Simulation summary

Crystal; Space group; Case; Theory; Remark; Result
Co3SiTe4; I-42m, No. 121; -; PBEsol+DMFT; -; linear specific heat coefficient γ 43.304 mJ/(mol K²)
Ca2Rh3P3; Pmmn, No. 59; -; r²SCAN; -; "E_hull 10 meV per atom; cohesive energy 4.96 eV per atom; DOS(E_F) 0.30 per eV per atom; bare electronic specific heat coefficient γ 5.60 mJ/(mol K²); density 5.98 g cm⁻³"
Ta6VFe5; Cmmm; -; r²SCAN; -; "E_hull 74 meV per atom; cohesive energy 6.34 eV per atom; DOS(E_F) 0.76 per eV per atom; bare electronic specific heat coefficient γ 21.6 mJ/(mol K²); density 13.45 g cm⁻³; formation energy with SOC -0.044 eV per atom"
Fe2Ga; I4/mcm; -; PBEsol+DMFT; -; linear specific heat coefficient γ 114.66 mJ/(mol K²)
Ba2Pd6As3; P-62m, No. 189; -; r²SCAN; -; "E_hull 52 meV per atom; cohesive energy 4.11 eV per atom; DOS(E_F) 0.24 per eV per atom; bare electronic specific heat coefficient γ 6.2 mJ/(mol K²); density 8.28 g cm⁻³"
tetragonal Y2Ge2O7; -; -; r²SCAN, harmonic; -; "r2SCAN first phonon gap ω_top/ω_bottom (no gap = 1) 1.22; zero-point energy (ZPE) calculated with r2SCAN 70.4 meV per atom; r2SCAN vibrational entropy at 298 K 211 J/(mol K)"
MgPt4Ni4; I4/mmm, No. 139; -; PBEsol+DMFT; -; linear specific heat coefficient γ 50.580 mJ/(mol K²)
ScPtIn; Pnma, No. 62; -; r²SCAN; -; "E_hull 36 meV per atom; cohesive energy 5.03 eV per atom; DOS(E_F) 0.50 per eV per atom; bare electronic specific heat coefficient γ 3.51 mJ/(mol K²); density 9.94 g cm⁻³; formation energy with SOC -0.981 eV per atom"
Mg2In3Bi; P-1, No. 2; -; r²SCAN; -; "E_hull 60 meV per atom; cohesive energy 2.25 eV per atom; DOS(E_F) 0.35 per eV per atom; bare electronic specific heat coefficient γ 4.98 mJ/(mol K²); density 6.39 g cm⁻³; formation energy with SOC -0.098 eV per atom"
amorphous As26Se69S5; -; -; r²SCAN+rVV10; a learned potential made the glass; "lattice vibrational entropy at 300 K 5.10 k_B per atom; zero-point vibrational energy 26.3 meV per atom"
SrCrFeP2; I-4m2; -; r²SCAN; -; "E_hull 13 meV per atom; cohesive energy 4.14 eV per atom; DOS(E_F) 0.48 per eV per atom; bare electronic specific heat coefficient γ 5.70 mJ/(mol K²); density 4.58 g cm⁻³"
(010) Fe5NiAl6 surface; Cmmm, No. 65; 6.0 Å thick film; PBEsol+DMFT; -; linear specific heat coefficient γ 184.7 mJ/(mol K²)